[HSE06] ordered CuAlTe0.5Se1.5 (C2, monoclinic), (2 0 -1) slab, outermost layer Cu, subsurface Se, from the bulk band edges: surface ionisation energy = 5.7 eV
[r2SCAN+rVV10] ordered Rb0.5Li0.5Br (Cmcm, orthorhombic), (0 0 1) slab, outermost layer half a plane of Br, subsurface RbLiBr, from the bulk band edges: surface ionisation energy = 7.4 eV
[HSE06] sodium cadmium phosphide Na4CdP2 (R-3m, rhombohedral), (10-14) slab, outermost layer Na (out of NaP), subsurface P (out of NaP) and Na, from the bulk band edges: surface ionisation energy = 3.4 eV
[HSE06] barium niobium vanadium oxide BaNb2V2O11 (R-3m, rhombohedral), (0001) slab, outermost layer half a plane of Ba, subsurface O, from the bulk band edges: surface ionisation energy = 6.3 eV